First-principles data

| Crystal | Space group | Method | Energy above the convex hull [meV per atom] | Cohesive energy [eV atom⁻¹] | Total density of states (TDOS) at EF [per eV per atom] | γ_bare [mJ/(mol K²)] | Crystallographic density Dx [g/cc] | Formation energy with SOC [eV atom⁻¹] |
|---|---|---|---|---|---|---|---|---|
| InPtPdLa | R3m, #160 | DFT (r2SCAN) | 32 | 4.96 | 0.52 | 4.88 | 10.32 | -0.915 |